formula  space group  case  method  remark  result
Cl6KTi2  C2/m  -  r2SCAN+U+rVV10  -  effective density of states in the valence band at 300 K 7.9e+20 cm⁻³; VB1–VB2 splitting in the spin channel of the VBM 0.42 eV; energy distance to the opposite-spin VBM 2.82 eV
CuF6MgRh  P42nm  T = 300 K  r2SCAN  -  frequency at which the normalised accumulated lattice thermal conductivity for 100 nm crystallites reaches 50% 63 1/cm; frequency at which the normalised accumulated lattice thermal conductivity for 100 nm crystallites reaches 90% 157 1/cm
Ba3O26Si4Ta6  P-62m  -  r2SCAN  -  theoretical density 6.15 g cm⁻³; decomposition energy ΔE_d (compound minus competing phases) -29 meV/atom; E_coh per atom 6.98 eV/atom
Cs3P2Pt  C2/c  -  r2SCAN+rVV10  elastically unstable  second-order elastic constant C11 59.6 GPa; second-order elastic constant C12 13.5 GPa; second-order elastic constant C13 32.1 GPa; second-order elastic constant C22 41.4 GPa; second-order elastic constant C23 18.2 GPa; second-order elastic constant C33 38.0 GPa
InTa7  Cmmm  P = 3 GPa  SevenNet-l3i5 (machine-learned potential)  -  volume 18.4 A^3/atom
AgCd2GaS4  Pmn21  Sr on Ag's site  r2SCAN with HSE06 band edges  further charges may be stable  charge-state transition level (+/0) referenced to the VBM 2.19 eV; charge-state transition level (+/0) under the CBM 0.03 eV
Sc3Pt4Ga4  Immm  -  r2SCAN  -  EFG V_zz (Ga) -5.22 ×10²¹ V/m²; asymmetry parameter of the electric field gradient at Ga 0.00; Ga quadrupolar coupling magnitude 21.6 MHz; highest Ga NQR frequency 10.8 MHz
CdNpO6Rb2  Fm-3m  -  r2SCAN  -  EFG V_zz (Rb) 0.00 ×10²¹ V/m²; EFG V_zz (Cd) 0.00 ×10²¹ V/m²; EFG V_zz (Np) 0.00 ×10²¹ V/m²; EFG V_zz (O) 7.03 ×10²¹ V/m²; asymmetry parameter of the electric field gradient at O 0.00; O quadrupolar coupling magnitude 4.35 MHz
Ca4PdGa3  Pmm2  (100) surface, ending in Ca2Ga2 over Ca2PdGa  r2SCAN  -  vacuum work function 3.00 eV
Cd2Hg2SSe3  P3m1  -  PBEsol  -  lowest q = 0 optical phonon frequency ν_opt (minus sign if imaginary) 20.18 1/cm
Cd4Se5Zn  R3m  -  r2SCAN+SOC  The undoped crystal's own electrons and holes change the coefficient by 10 μV/K or more up to 10¹⁸ per cm³ at 900 K, and the second set's often at heavier doping and lower temperature too. Those values hang on the gap, and on giving electrons and holes the same relaxation time. r2SCAN usually makes a gap too narrow. HSE06 gives these bands a gap of 1.45 eV  a-axis Seebeck coefficient α_a (undoped, T = 600 K) -618 μV K⁻¹; a-axis Seebeck coefficient α_a (undoped, T = 900 K) -422 μV K⁻¹; thermopower S (undoped, c direction, 600 K) -801 μV K⁻¹; thermopower S (undoped, c direction, 900 K) -536 μV K⁻¹
SrAg2Se2  I4/mmm  -  r2SCAN  -  K/G 3.12; longitudinal speed of sound 3.53 km/s; speed of sound (transverse waves) 1.67 km/s; v_m 1.88 km/s; T_D 195 K; κ_min 0.46 W/m-K
Cd2MgSe3  Imm2  -  r2SCAN+rVV10  -  c_v at 298 K 0.292 J g⁻¹ K⁻¹
GeSiTi  Fdd2  -  r2SCAN  -  second-order elastic constant C44 74.8 GPa; second-order elastic constant C55 106 GPa; second-order elastic constant C66 102 GPa
TaNb3S8  Immm  -  HISS  doubtful: the cells may differ in a second way, such as a distortion that only some of them made, so their differences needn't come from the stated change  DOS near E_F (about ±0.4 eV) 0.293 states/eV per atom
CdPb2S3  Immm  +1.5% (001) biaxial strain  HSE06  -  calculated lowest direct bandgap 1.742 eV; E(ε) − E(0) 3.719 meV/atom; average in-plane normal stress (+ tensile, − compressive) 1.596 GPa